r2SCAN with spin-orbit coupling gives CdGa2Se4 in R3 a linear spin-splitting coefficient at the conduction band minimum (r2SCAN) of 0.04 eV Å, a relative weight of the Rashba component in the r2SCAN conduction-band-edge spin texture of 0.00 % and a valley splitting Δv of the valence band edge at the r²SCAN level of 0.000 meV.